Calculated properties

crystal & symmetry & case & theory & remark & result & measured \\
\hline
Ba3C & Cmme, No. 67 & - & MACE-MPA-0 (machine-learned potential) & doubtful: it relaxed to a cell whose proportions differ from the given one's by over 8%; without LO-TO splitting & top optical phonon 363 cm⁻¹ & - \\
cinnabar-type mercuric selenide & - & +1.2% [11-20]/[1-100] shear strain & evGW@r²SCAN & - & onset of strong absorption (10 per μm) 2.887 eV; reflectance at 589 nm 30.04 %; refractive index at 589 nm 3.419; extinction coefficient at 589 nm 0.142; refractive index at 193 nm 1.459; extinction coefficient at 193 nm 2.134 & unstrained HgSe (F-43m): refractive index 3.46 (at 589 nm) \\
BaIr2B2 & I4/mmm, No. 139 & - & r²SCAN+SOC & The undoped crystal's own electrons and holes change the coefficient by 10 μV/K or more up to 10²¹ per cm³ at 300 K, up to 10²¹ at 600 K and up to 10²¹ at 900 K, and the second set's often at heavier doping and lower temperature too. Those values hang on the overlap, and on giving electrons and holes the same relaxation time. r2SCAN can close a real gap. HSE06 gives these bands no gap & undoped Seebeck coefficient with scattering by density of states (300 K) 3 μV/K; undoped Seebeck coefficient with scattering by density of states (600 K) 7 μV/K; undoped Seebeck coefficient with scattering by density of states (900 K) 9 μV/K & - \\
ordered ZnSnSb0.5As1.5 & C2, No. 5 & - & r²SCAN+rVV10 shifted to the HSE06 gap & - & computed onset above band gap 0.13 eV; onset of direct absorption at 10 per μm 1.81 eV; direct absorption at 589 nm 31 per μm; efficiency of an ideal solar cell 0.5 μm thick by direct absorption 14.5 % & - \\
YMgAl4 & P-3m1 & - & r²SCAN & - & energy of formation -0.29 eV per atom & - \\
BaMg8Al4 & I4/mmm, No. 139 & Ca_Mg (10-fold site), substitution level 1/32 & HSE06 & - & density of states within about 0.4 eV of the Fermi level 0.348 states/eV per atom & - \\
Y2NiCu4Ga3 & P-4m2, No. 115 & - & r²SCAN & - & interband ε2 (3 eV) 6.1; interband ε2 (5 eV) 7.9 & - \\
RhPtGe2 & Pmn21 & (010) surface, 11.1 Å film & PBEsol & - & density of states within about 0.2 eV of the Fermi level 0.544 states/eV per atom & - \\
LaMn3Rh4O12 & Im-3 & - & r²SCAN+U & - & mean spins with what they induce (Mn) 4 μB & - \\
Ag2F(01-11) deposited on YBO3(100) & - & - & r²SCAN+rVV10 & this method failed a lab check: work of separation & work of separation 1.71 J/m² & - \\
cuprous aluminum tetrabromide & P-42c, No. 112 & - & r²SCAN with the gap of HSE06, with independent particles & - & film's extinction coefficient k at 193 nm 0.26; film's refractive index n at 193 nm 2.06 & - \\
Y6C2NSe3 & C2/m & - & r²SCAN & - & states at the Fermi level 0.19 per eV per atom & - \\
BaMnF5 & P212121 & - & r²SCAN+U & - & other spins edge below the valence band top 2.38 eV; other spins edge above the conduction band bottom 1.92 eV & - \\
La2NiGe3 & P6/mmm, No. 191 & - & r²SCAN & - & interband ε2 (3 eV) 12; interband ε2 (5 eV) 8.6 & - \\
Ba8Ge2Si & C2/m & - & r²SCAN & - & elastic constant (C44) 11.7 GPa; elastic constant (C55) 7.6 GPa; elastic constant (C66) 13.4 GPa; elastic constant (C15) -3.3 GPa; elastic constant (C25) -3.1 GPa; elastic constant (C35) -1.3 GPa & - \\
CoAuSe4 & P2/m, No. 10 & - & r²SCAN & - & plasma frequency 0.62 eV; rms Fermi velocity 2.31 ×10⁵ m/s; resistivity times mean free path 315 ×10⁻¹⁶ Ω m²; lowest plasma frequency 0.37 eV; highest plasma frequency 0.76 eV; resistivity times mean free path along best axis 226 ×10⁻¹⁶ Ω m² & - \\